{"compound": "monoclinic Sm2SiO4Te", "method": "r²SCAN", "c-axis hole effective mass [m_e]": 0.34, "mh* along b [m_e]": 0.94}